First-principles data

| Crystal | Space group | Method | Paramagnetic bandgap E_g calculated with DMFT [eV] |
|---|---|---|---|
| Gd2Ru2O7 | Fd-3m | r2SCAN+DMFT at 600 K, paramagnetic | 0.0 |